First-principles data

DFT-LDA gives the monoclinic Ni3Te2(010) surface (space group P21/m) (3.8 Å thick film) (remark: doubtful: it includes the strain energy of another functional's geometry) a surface energy of 1.03 J/m^2.

hybrid DFT (HSE06) predicts that Ca4HgO5 (space group C2) has a calculated electronic band gap of 3.24 eV.